First-principles data

DFT (r2SCAN) predicts that interstitial Co in delafossite YCuO2 (R-3m) (remark: with one Cu atom pushed out of its site, with the framework broken) has a binding energy of one added Co atom of -2.66 eV.